Calculated properties

Within r²SCAN, Ca2MgPt2In3 (Cm) is found to have an imaginary dielectric function ε2 (interband only) at 0.5 eV of 67, an imaginary dielectric function ε2 (interband only) at 0.75 eV of 34, an imaginary dielectric function ε2 (interband only) at 1 eV of 30, an imaginary dielectric function ε2 (interband only) at 1.25 eV of 23, an imaginary dielectric function ε2 (interband only) at 1.5 eV of 19 and an imaginary dielectric function ε2 (interband only) at 2 eV of 12.

Within r²SCAN+rVV10, SiS₂ (silicon disulfide) (#14) is found to have a hole DOS effective mass of 9.6 m₀, a valence band effective density of states Nv at room temperature of 7.4e+20 per cm³ and a VB1–VB2 splitting of 0.00 eV.

amorphous Hf68Zr17Al10Si5 oxide was studied in r²SCAN+rVV10 (remark: a learned potential made the glass), where its material density equals 8.12 g/cc.

Hg2CdTe3 (Cc) was studied in HSE06 + SOC, where its σ/τ (undoped, 300 K) equals 0.030 ×10¹⁸ per Ω m s, its σ/τ (undoped, 600 K) equals 0.35 ×10¹⁸ per Ω m s and its σ/τ (undoped, 900 K) equals 0.97 ×10¹⁸ per Ω m s.

Within PBE0, AlGeInMgO₆ (#146) is found to have a computed minimum vertical band gap of 5.844 eV.

MgNi₄O₈ (#166) was studied in HSE06, on the structure from r²SCAN+U, of the electrons alone, at long wavelengths, where its HSE06 refractive index equals 2.570 and its Δn (HSE06) equals 1.106.

Within r²SCAN shifted to the HSE06 gap, CuEuFS (#129) is found to have a computed energy difference ΔE (absorption onset minus band gap) of 0.35 eV, a direct absorption onset at α = 10 μm⁻¹ of 3.03 eV, a direct-transition absorption coefficient α(589 nm) of 0.00 per μm and an ideal solar conversion efficiency of a 0.5 micron thick PV cell without phonon-assisted absorption of 13.2 %.

Within r²SCAN+rVV10 shifted to the HSE06 gap, C14H19N2O2 (Cc) is found to have a direct absorption onset at α = 1 μm⁻¹ of 3.93 eV, a computed energy difference ΔE (absorption onset minus band gap) of 0.50 eV, a direct absorption onset at α = 10 μm⁻¹ of 5.08 eV, a direct-transition absorption coefficient α(589 nm) of 0.00 per μm and an ideal solar conversion efficiency of a 0.5 micron thick PV cell without phonon-assisted absorption of 0.1 %.

Within r²SCAN, Cr₂V₂W₃ (#166) is found to have a bulk modulus K of 207 GPa.

ordered Cd₀.₇₅Hg₀.₂₅S₀.₅Se₀.₅ (#160) (+1% biaxial strain in the (10-10) plane) was studied in PET-MAD-S 1.6 (machine-learned potential) (remark: without LO-TO splitting), where its highest Γ-point phonon frequency equals 277 cm^-1.

Within r²SCAN, AuRhZn₂ (#123) is found to have a L* (CIELAB colour) of 83, a CIELAB a* of -1, a yellowness (b*) of 11 and a C* of 11.

A (10-1)-oriented surface of AgP₂ (silver diphosphide) (#14) (Ag-terminated, with P beneath) was studied in r²SCAN, where its workfunction equals 4.87 eV.

TiW₃ (#225) was studied in GGA-PBEsol, where its electron-phonon coupling parameter equals 0.343 and its mean free path le of conduction electrons at room temperature equals 10.29 nm.

a MoS₂/Sb₂Te₂Se heterobilayer was studied in r²SCAN+rVV10, where its binding energy per unit area equals 16.0 meV/Å², its interlayer distance d equals 3.51 Å and its potential step due to the interface dipole equals 0.108 eV.

Within r²SCAN and HSE06, O₆PSr₃ (#36) is found to have a static εr of 10.1.

Within HSE06, LiSrP (P63/mmc) is found to have a computed bandgap energy of 2.07 eV.

PtS₅Ta₂ (#63) was studied in r²SCAN+rVV10, where its L* (CIELAB colour) equals 64, its CIELAB a* equals 1, its yellowness (b*) equals -2 and its C* equals 2.

Within r²SCAN + SOC, FeNiRh₆ (#123) is found to have a magnetization due to electron spin of 0.76 T.

Within r²SCAN, AgLaPtSn₂ (#129) is found to have an average La Bader charge of 1.60 e, an average Pt Bader charge of -1.52 e, an average Ag Bader charge of -0.45 e and an average Sn Bader charge of 0.18 e.

Within r²SCAN, a (111)-oriented surface of CrS₆ScY₂ (#14) (S-terminated, with 3 S beneath) is found to have an E_surf of 0.76 J m⁻².

Within r²SCAN+DMFT at 600 K with a fixed double counting, Pd₅TeV (#123) (double counting: fixed, bands: r2scan, kelvin: 600) is found to have a magnetic-ion contribution to the states at the poorer edge of the DMFT gap (0 if there is no gap or a wide band sets it) of 0.00 %.

CaGeNi₂Si (#107) was studied in r²SCAN, where its imaginary dielectric function ε2 (interband only) at 0.5 eV equals 55, its imaginary dielectric function ε2 (interband only) at 0.75 eV equals 33, its imaginary dielectric function ε2 (interband only) at 1 eV equals 20, its imaginary dielectric function ε2 (interband only) at 1.25 eV equals 13, its imaginary dielectric function ε2 (interband only) at 1.5 eV equals 10 and its imaginary dielectric function ε2 (interband only) at 2 eV equals 8.1.

Within r²SCAN+U, Mg₃Nb₂O₈ (#15) is found to have an electronic part of the relative permittivity (εel) of 3.92, a minimum optical phonon frequency at q = 0 of 109 cm^-1 and a highest Γ-point phonon frequency including LO–TO splitting of 886 cm^-1.

The Coᵢ defect in zinc blende indium arsenide (#216) (in the growth that favours it most) was studied in r²SCAN+rVV10 with HSE06 band edges (remark: further charges may be stable), where its formation energy (EF = Eg/2) equals 1.52 eV.

Within PET-OMAD-S (machine-learned potential), stannite Ag₂S₄SiZn is found to have a lowest zone-center optical phonon frequency (negative if imaginary) of 47.68 cm^-1.

Within r²SCAN, Pd₃Zn (#221) is found to have a ratio of absorption cross-section to particle volume for a small sphere suspended in water at wavelengths of 400 to 700 nm of 18 μm²/μm³ and a ratio of absorption cross-section to particle volume for a small sphere suspended in water at wavelengths of 700 to 1350 nm of 4.8 μm²/μm³.

Within GGA-PBEsol, Ag2CuAl3 (P-3m1) is found to have a density of electronic states g(E) within roughly 0.2 eV on either side of the Fermi level of 0.369 states/eV per atom, a Drude plasma energy ħω_p averaged over directions of 7.060 eV, a basal-plane Drude plasma energy ħω_p of 7.161 eV, a ħω_p,c of 6.852 eV, an orientation-averaged ρλ product of 9.296 10⁻¹⁶ Ω m² and an in-plane ρλ product of 9.049 10⁻¹⁶ Ω m².

Within r²SCAN, Ru₄Si₃ (#62) is found to have a one-dimensional rms displacement of Ru atoms at 298 K of 0.060 Å and a one-dimensional rms displacement of Si atoms at 298 K of 0.072 Å.

BaSrCuAl (R3m) was studied in r²SCAN+rVV10, where its unscreened Drude plasma frequency ħω_p equals 2.78 eV, its smallest eigenvalue of the unscreened plasma frequency tensor equals 1.81 eV, its ħω of the lowest plasmon equals 8.38 eV, its plasmonic quality factor −ε1/ε2 at 633 nm equals 1.2, its αs (opaque sample) equals 35 % and its luminous transmittance T_lum for a 10 nm thin film equals 53 %.

ordered Ba₁.₅Sr₀.₅ZnWO₆ (#160) was studied in r²SCAN, where its energy above the hull (EAH) equals 6 meV/atom, its cohesive energy equals 5.74 eV per atom, its D_calc equals 7.49 g/cc and its ΔEf with SOC equals -2.694 eV per atom.

the orthorhombic CaBr₂ (010)/tetragonal Ca₄As₂O (001) interface was studied in r²SCAN+rVV10, where its W_sep equals 0.26 J m⁻², its minimum atom–atom distance between film and substrate equals 3.06 Å and its interface dipole potential step ΔV equals 1.03 eV.

NbPdRu (#63) was studied in r²SCAN, where its L* (CIELAB colour) equals 83, its CIELAB a* equals -1, its yellowness (b*) equals 0.00 and its C* equals 1.